Computed values

DFT (LDA) run on Mg2SnSiAs4 in I-4 finished: unit cell volume = 395.0 Å³, number of atoms in the cell = 16
DFT (r2SCAN) run on Rh2GeAs in Pmc21 finished: unit cell volume (Z = 2) = 122.7 Å³
r2SCAN+rVV10 run on intermetallic CoNiZn2 in P4/mmm finished: unit cell volume = 46.95 Å³, number of atoms in the cell = 4
SevenNet-0 (machine-learned potential) run on Ga2PAs in Ima2 finished: unit cell volume = 709.6 Å³, number of formula units Z = 8, volume per atom = 22.17 Å³
DFT (PBE) run on Mg3Al in Pm-3m finished: unit cell volume = 83.98 Å³, number of formula units Z = 1
DFT (PBEsol) run on copper gold iodide CuAuI2 in P-4m2 finished: unit cell volume (Z = 1) = 116.6 Å³
MS0 run on bismuth oxyselenide (Bi2O2Se) in I4/mmm finished: unit cell volume (10 atoms) = 185.7 Å³, volume per atom = 18.57 Å³
MS-PBEl run on La2YCuO6 in P2/m finished: unit cell volume = 143.8 Å³, number of formula units Z = 1
DFT (r2SCAN) run on cementite-type Pd3P finished: unit cell volume (Z = 4) = 234.4 Å³
DFT (r2SCAN) run on intermetallic YbPdPb in P-62m finished: unit cell volume (9 atoms) = 204.4 Å³
DFT (r2SCAN) run on intermetallic MnAg2 in C2/m finished: unit cell volume (Z = 4) = 202.1 Å³
DFT (r2SCAN) run on intermetallic Mg2CdPt3Zn2 in Immm finished: unit cell volume (16 atoms) = 249.0 Å³